DFT results

With r²SCAN+U, we obtain for tetragonal Nd2NiO4 in P4_2/ncm a K/μ of 2.82, a P-wave velocity VP of 5.41 km/s, a shear sound velocity of 2.66 km/s, a mean sound speed of 2.98 km/s, a T_Debye of 376 K and a theoretical minimum κL of 1.1 W/m·K.
With r²SCAN+rVV10, we obtain for tetragonal AgAu2SnTe4 in I-42m (remark: metallic, and in good metals electrons carry most of the heat) a K/μ of 4.69, a P-wave velocity VP of 3.07 km/s, a shear sound velocity of 1.25 km/s, a mean sound speed of 1.42 km/s, a T_Debye of 133 K and a theoretical minimum κL of 0.31 W/m·K.
With DFT-r2SCAN, we obtain for monoclinic Sc6As2Se3S in C2/m (remark: metallic, and in good metals electrons carry most of the heat) a K/μ of 1.57, a P-wave velocity VP of 5.92 km/s, a shear sound velocity of 3.47 km/s, a mean sound speed of 3.85 km/s, a T_Debye of 422 K and a theoretical minimum κL of 0.97 W/m·K.
Calculations on rhombohedral SrLa3Ni8 in R3m with DFT-r2SCAN (remark: metallic, and in good metals electrons carry most of the heat) yield a K/μ of 3.75, a P-wave velocity VP of 4.11 km/s, a shear sound velocity of 1.82 km/s, a mean sound speed of 2.06 km/s, a T_Debye of 242 K and a theoretical minimum κL of 0.67 W/m·K.
Calculations on NiMn5(PO4)6 in R3 with r²SCAN+U yield a K/μ of 1.58, a P-wave velocity VP of 7.23 km/s, a shear sound velocity of 4.24 km/s, a mean sound speed of 4.70 km/s, a T_Debye of 616 K and a theoretical minimum κL of 1.7 W/m·K.
With DFT-r2SCAN, we obtain for NiRh4In5 in P4/mmm (remark: metallic, and in good metals electrons carry most of the heat) a K/μ of 2.80, a P-wave velocity VP of 4.76 km/s, a shear sound velocity of 2.34 km/s, a mean sound speed of 2.63 km/s, a T_Debye of 309 K and a theoretical minimum κL of 0.82 W/m·K.
With DFT-r2SCAN, we obtain for VCrIr6 in P-6m2 (remark: metallic, and in good metals electrons carry most of the heat) a K/μ of 1.72, a P-wave velocity VP of 5.54 km/s, a shear sound velocity of 3.17 km/s, a mean sound speed of 3.52 km/s, a T_Debye of 438 K and a theoretical minimum κL of 1.2 W/m·K.
Calculations on monoclinic C16H12N2O5Zn in P2_1 with r²SCAN+rVV10 yield a K/μ of 2.67, a P-wave velocity VP of 3.45 km/s, a shear sound velocity of 1.72 km/s, a mean sound speed of 1.93 km/s, a T_Debye of 270 K and a theoretical minimum κL of 0.84 W/m·K.
Calculations on rhombohedral YAg3Se3 in R-3 with DFT-r2SCAN yield a K/μ of 2.08, a P-wave velocity VP of 3.42 km/s, a shear sound velocity of 1.85 km/s, a mean sound speed of 2.07 km/s, a T_Debye of 214 K and a theoretical minimum κL of 0.48 W/m·K.
Calculations on tetragonal Fe2IrPt9 in P4/mmm with DFT-r2SCAN (remark: metallic, and in good metals electrons carry most of the heat) yield a K/μ of 2.86, a P-wave velocity VP of 4.46 km/s, a shear sound velocity of 2.18 km/s, a mean sound speed of 2.45 km/s, a T_Debye of 297 K and a theoretical minimum κL of 0.81 W/m·K.
With r²SCAN+rVV10, we obtain for triclinic C24H26N4 in P-1 a K/μ of 2.59, a P-wave velocity VP of 3.79 km/s, a shear sound velocity of 1.91 km/s, a mean sound speed of 2.15 km/s, a T_Debye of 308 K and a theoretical minimum κL of 0.98 W/m·K.
Calculations on monoclinic Ca5Au4 in P2_1/c with DFT-r2SCAN (remark: metallic, and in good metals electrons carry most of the heat) yield a K/μ of 2.69, a P-wave velocity VP of 3.13 km/s, a shear sound velocity of 1.56 km/s, a mean sound speed of 1.75 km/s, a T_Debye of 175 K and a theoretical minimum κL of 0.39 W/m·K.
With DFT-r2SCAN, we obtain for trigonal ZrCu2As2 in P-3m1 (remark: metallic, and in good metals electrons carry most of the heat) a K/μ of 2.74, a P-wave velocity VP of 4.97 km/s, a shear sound velocity of 2.46 km/s, a mean sound speed of 2.76 km/s, a T_Debye of 319 K and a theoretical minimum κL of 0.83 W/m·K.
Calculations on triclinic Sr2B2S5 in P1 with r²SCAN+rVV10 yield a K/μ of 2.12, a P-wave velocity VP of 4.05 km/s, a shear sound velocity of 2.18 km/s, a mean sound speed of 2.43 km/s, a T_Debye of 248 K and a theoretical minimum κL of 0.55 W/m·K.
Calculations on orthorhombic Cu3Zn2 in Fdd2 with DFT-r2SCAN (remark: metallic, and in good metals electrons carry most of the heat) yield a K/μ of 2.79, a P-wave velocity VP of 4.85 km/s, a shear sound velocity of 2.39 km/s, a mean sound speed of 2.68 km/s, a T_Debye of 346 K and a theoretical minimum κL of 1.0 W/m·K.
With r²SCAN+rVV10, we obtain for triclinic La2Bi7O14 in P1 a K/μ of 2.12, a P-wave velocity VP of 2.91 km/s, a shear sound velocity of 1.57 km/s, a mean sound speed of 1.75 km/s, a T_Debye of 202 K and a theoretical minimum κL of 0.50 W/m·K.
Calculations on hexagonal Ca6GaN5 in P6_3/mcm with DFT-r2SCAN yield a K/μ of 2.31, a P-wave velocity VP of 6.39 km/s, a shear sound velocity of 3.35 km/s, a mean sound speed of 3.74 km/s, a T_Debye of 431 K and a theoretical minimum κL of 1.1 W/m·K.
With r²SCAN+rVV10, we obtain for C18H12Br5Fe2N6S6 in R3 a K/μ of 2.51, a P-wave velocity VP of 3.02 km/s, a shear sound velocity of 1.54 km/s, a mean sound speed of 1.73 km/s, a T_Debye of 209 K and a theoretical minimum κL of 0.56 W/m·K.
With DFT-r2SCAN, we obtain for tetragonal Ba2Cu3O4Cl2 in I4/mmm a K/μ of 2.15, a P-wave velocity VP of 4.44 km/s, a shear sound velocity of 2.38 km/s, a mean sound speed of 2.66 km/s, a T_Debye of 295 K and a theoretical minimum κL of 0.71 W/m·K.
With DFT-r2SCAN, we obtain for cubic MnCoRuGe in F-43m (remark: metallic, and in good metals electrons carry most of the heat) a K/μ of 2.14, a P-wave velocity VP of 5.84 km/s, a shear sound velocity of 3.13 km/s, a mean sound speed of 3.50 km/s, a T_Debye of 446 K and a theoretical minimum κL of 1.2 W/m·K.
With DFT-r2SCAN, we obtain for warwickite MgScO(BO3) a K/μ of 2.02, a P-wave velocity VP of 8.50 km/s, a shear sound velocity of 4.64 km/s, a mean sound speed of 5.17 km/s, a T_Debye of 710 K and a theoretical minimum κL of 2.1 W/m·K.
Calculations on monoclinic Sr2Ni2Ga3 in C2/m with DFT-r2SCAN (remark: metallic, and in good metals electrons carry most of the heat) yield a K/μ of 1.89, a P-wave velocity VP of 4.41 km/s, a shear sound velocity of 2.45 km/s, a mean sound speed of 2.73 km/s, a T_Debye of 299 K and a theoretical minimum κL of 0.70 W/m·K.
Calculations on hexagonal LaPdZn in P6_3/mmc with DFT-r2SCAN (remark: metallic, and in good metals electrons carry most of the heat) yield a K/μ of 6.66, a P-wave velocity VP of 3.45 km/s, a shear sound velocity of 1.22 km/s, a mean sound speed of 1.39 km/s, a T_Debye of 146 K and a theoretical minimum κL of 0.41 W/m·K.
Calculations on monoclinic UO2(H2AsO4)2·H2O in C2/c with r²SCAN+rVV10 yield a K/μ of 1.91, a P-wave velocity VP of 3.65 km/s, a shear sound velocity of 2.03 km/s, a mean sound speed of 2.26 km/s, a T_Debye of 308 K and a theoretical minimum κL of 0.90 W/m·K.
Calculations on monoclinic CrCoRu in P2_1/m with DFT-r2SCAN (remark: metallic, and in good metals electrons carry most of the heat) yield a K/μ of 1.64, a P-wave velocity VP of 5.66 km/s, a shear sound velocity of 3.28 km/s, a mean sound speed of 3.64 km/s, a T_Debye of 468 K and a theoretical minimum κL of 1.3 W/m·K.
Calculations on orthorhombic Ba2ZnZrSe5 in Cmc2_1 with r²SCAN+rVV10 yield a K/μ of 1.87, a P-wave velocity VP of 3.73 km/s, a shear sound velocity of 2.08 km/s, a mean sound speed of 2.32 km/s, a T_Debye of 228 K and a theoretical minimum κL of 0.48 W/m·K.
With DFT-r2SCAN, we obtain for Yb2O3 in Ia-3 a K/μ of 2.26, a P-wave velocity VP of 5.16 km/s, a shear sound velocity of 2.73 km/s, a mean sound speed of 3.05 km/s, a T_Debye of 376 K and a theoretical minimum κL of 1.0 W/m·K. Measurements on it find a longitudinal speed of sound of 5.098 km/s (Mn2O3 type, polycrystal, 298 K, resonance), a transverse speed of sound of 2.801 km/s (Mn2O3 type, polycrystal, 298 K, resonance) and a Debye temperature of 384.9 K (Mn2O3 type, polycrystal, 298 K, from elastic constants).
With DFT-r2SCAN, we obtain for triclinic Cu2InRuO6 in P-1 a K/μ of 2.28, a P-wave velocity VP of 5.49 km/s, a shear sound velocity of 2.89 km/s, a mean sound speed of 3.23 km/s, a T_Debye of 430 K and a theoretical minimum κL of 1.3 W/m·K.
Calculations on Ta2VPt in Ama2 with DFT-r2SCAN (remark: metallic, and in good metals electrons carry most of the heat) yield a K/μ of 2.03, a P-wave velocity VP of 4.92 km/s, a shear sound velocity of 2.68 km/s, a mean sound speed of 2.99 km/s, a T_Debye of 352 K and a theoretical minimum κL of 0.89 W/m·K.
With DFT-r2SCAN, we obtain for tetragonal CaRh2Sn2 in I4/mmm (remark: metallic, and in good metals electrons carry most of the heat) a K/μ of 2.64, a P-wave velocity VP of 4.32 km/s, a shear sound velocity of 2.17 km/s, a mean sound speed of 2.43 km/s, a T_Debye of 259 K and a theoretical minimum κL of 0.62 W/m·K.
With DFT-r2SCAN, we obtain for KSbP2S6 in P21 a K/μ of 1.71, a P-wave velocity VP of 3.13 km/s, a shear sound velocity of 1.79 km/s, a mean sound speed of 1.99 km/s, a T_Debye of 201 K and a theoretical minimum κL of 0.43 W/m·K.
With DFT-r2SCAN, we obtain for monoclinic MgMnScS4 in C2/c a K/μ of 2.75, a P-wave velocity VP of 6.07 km/s, a shear sound velocity of 3.00 km/s, a mean sound speed of 3.37 km/s, a T_Debye of 366 K and a theoretical minimum κL of 0.89 W/m·K.